First-principles data

| Compound | Space group | Method | Δn(ω→0) in the IPA | Static refractive index in the independent-particle approximation |
|---|---|---|---|---|
| Ge19S22 | Amm2 | r2SCAN+D4 with independent particles and HSE06's gap, at long wavelengths | 0.440 | 2.67 |